HfMnSb2 in P-3m1 | r2SCAN meta-GGA | total magnetic moment per atom 1.07 μ_B/atom
LuSF in R-3m, holes | HSE06 + SOC | thermopower S with 1e+18 carriers/cm³ at 300 K 454 μV K⁻¹ | thermopower S with 1e+19 carriers/cm³ at 300 K 263 μV K⁻¹ | thermopower S with 1e+20 carriers/cm³ at 300 K 120 μV K⁻¹ | thermopower S with 1e+21 carriers/cm³ at 300 K 46 μV K⁻¹
Ag2Sc2TiS6 in #162, at 300 kelvin | r2SCAN meta-GGA | κ_lat (a axis) 1.4 W/(m K) | b-direction phonon thermal conductivity kph 1.4 W/(m K) | κ_lat (c axis) 0.52 W/(m K)
YNbB3 in #11 | r2SCAN meta-GGA | Fermi-level density of states 0.24 per eV per atom
Lu2IrO5 in #12 | r2SCAN meta-GGA | ρ 10.16 g/cm3 | atomisation energy per atom 6.46 eV per atom | total density of states (TDOS) at EF 0.066 per eV per atom
K6HgSe4 in #186 | r2SCAN and r2SCAN+rVV10 | wavenumber of the highest-lying longitudinal polar phonon 190 1/cm
CaCo2SiB in #107 | r2SCAN meta-GGA | average Bader charge of Ca 1.38 e | average Bader charge of Co -0.44 e | average Bader charge of Si 0.05 e | average Bader charge of B -0.56 e
C30H30O4 in #2 | r2SCAN+rVV10 | formation enthalpy -0.14 eV per atom
TiN(100) (Fm-3m)/RuSi(100) (P213) junction | r2SCAN+rVV10 (remark: this method failed a lab check: work of separation) | ideal work of separation 2.25 J m-2
Fe2CoNi4W in #123, 1/1 superlattice | GAM | total magnetic moment per atom 0.87 μ_B/atom
LiNbO2F2 in P21/c | r2SCAN meta-GGA | average volume of lithium atoms by Bader partitioning 3.1 Å³ | average volume of niobium atoms by Bader partitioning 9.0 Å³ | average volume of oxygen atoms by Bader partitioning 13.8 Å³ | average volume of fluorine atoms by Bader partitioning 14.0 Å³
Ca5Ag4Sn in #123 | r2SCAN meta-GGA | total DOS at the Fermi energy calculated with SOC 0.64 per eV per atom
Ba3Zn4Ge4 in Immm | r2SCAN meta-GGA | reflectance at 450 nm 50 % | reflectance at 550 nm 50 % | reflectance at 633 nm 48 % | reflectance at 650 nm 47 %
CaLaPdGe2 in #12 | r2SCAN meta-GGA | Ge 4s orbital occupancy per atom 1.4 | occupied Ge 4s band center relative to the Fermi level -8.29 eV | Ge 4p orbital occupancy per atom 3.2 | occupied Ge 4p band center relative to the Fermi level -2.10 eV
Ca3AsN in #62, at 300 kelvin | r2SCAN meta-GGA | phonon frequency below which 50% of the heat is carried 108 1/cm | phonon frequency below which 90% of the heat is carried 389 1/cm
HgIn4P4S in #160, magnesium substitutional on indium, crystallographic site 3a located at 0, 0, 0.6 | HSE06 hybrid DFT | acceptor ionization energy (0/-) 0.04 eV | Ec − ε(0/-) 1.13 eV
Ba8PdAu2P in #10 | r2SCAN meta-GGA | P 3p orbital occupancy per atom 5.0 | occupied P 3p band center relative to the Fermi level -2.03 eV
Ag2HgSnF8 in #10 | r2SCAN meta-GGA | Sn 5p orbital occupancy per atom 0.7 | occupied Sn 5p band centre relative to the VBM -5.66 eV | F 2p orbital occupancy per atom 5.6 | occupied F 2p band centre relative to the VBM -4.24 eV
Ca2V2O7(100) (P-1)/HgCdO2(11-1) (C2/m) junction | r2SCAN+rVV10 | ideal work of separation 0.82 J m-2 | d_min (film–substrate) 2.34 Å | interface dipole 0.43 eV
MgAu12Zn6 in #148 | r2SCAN meta-GGA | average Bader charge of Mg 1.65 e | average Bader charge of Au -0.44 e | average Bader charge of Zn 0.60 e
3R-molybdenum diselenide, fluorine substitutional on selenium, crystallographic site 3a located at 0, 0, 0.25 | r2SCAN+rVV10 with HSE06 band edges | ZPL for capture of a valence-band hole (initial charge state 0) 0.77 eV | Franck–Condon relaxation energy on hole trapping by the 0 charge state 0.37 eV | mean phonon energy ħω for hole capture at q = 0 21 meV | Huang–Rhys factor S (lower bound, hole capture, q = 0) 17.3 | classical barrier ΔEb for non-radiative hole capture in the 0 charge state 0.11 eV | PL band maximum ħω_max for radiative capture of a VBM hole in charge state 0 0.40 eV
VMnCoGa in #215 | r2SCAN meta-GGA | Fermi-level density of states 0.52 per eV per atom
La2MgSi2 in #127 | r2SCAN meta-GGA | average formation energy E_f for a vacancy set 2.07 eV
KTl3U2S6 in C2/m | r2SCAN+rVV10 | K 3p orbital occupancy per atom 6.0 | occupied K 3p band centre relative to the VBM -13.76 eV | Tl 6s orbital occupancy per atom 1.9 | occupied Tl 6s band centre relative to the VBM -5.07 eV | Tl 6p orbital occupancy per atom 0.9 | U 6d orbital occupancy per atom 2.3
La3Y in Pm-3m | DFT-LDA | calculated bandgap 0.00 eV [lab value: La3Y (hexagonal): band gap 0 eV (a metal, no gap)]
chalcopyrite zinc germanium phosphide, at 300 kelvin | r2SCAN meta-GGA | median MFP of heat-carrying phonons 510 nm | median group speed of heat-conducting phonon modes 3.3 km s⁻¹ | median relaxation time of heat-carrying phonons 130 ps
Hf3NbFe2 in P4/mmm | r2SCAN meta-GGA | Neel temperature 415 K | magnetic transition temperature (MFA) 518 K | Curie–Weiss temperature 345 K
Rh5Pb in #155 | r2SCAN meta-GGA | density of states N(E) averaged over approximately EF ± 0.2 eV 1.647 states/eV per atom | G_VRH 55.84 GPa | E_Hill 154.6 GPa | c11 313.7 GPa | c12 177.6 GPa | c13 168.7 GPa
CaMgAuGa in Cmc21 | r2SCAN meta-GGA | Au 5d orbital occupancy per atom 9.7 | occupied Au 5d band center relative to the Fermi level -5.26 eV | Ga 4s orbital occupancy per atom 1.6 | occupied Ga 4s band center relative to the Fermi level -6.20 eV | Ga 4p orbital occupancy per atom 3.2 | occupied Ga 4p band center relative to the Fermi level -2.29 eV
zirconium nitride bromide in #129 | DFT (PBEsol) | calculated Eg (direct) 2.244 eV
LuRh2(110) (Fd-3m)/V(110) (Im-3m) junction | r2SCAN+rVV10 | ideal work of separation 4.91 J m-2 | d_min (film–substrate) 2.35 Å | contact potential Vc -0.64 eV
Nb4CoPt3Al4 in #6, -2.4% axial strain in the [010] direction | vdW-DF2 | calculated bandgap 0.00 eV